Calculated properties

Zn₂PbSiAs₄ in I-4, temperature: 900, bands: hse06 by Boltzmann transport with scattering in proportion to the density of states (r2SCAN's bands fitted to HSE06's, with spin-orbit coupling) → Seebeck coefficient without doping at 900 K, with scattering in proportion to the density of states -208 μV/K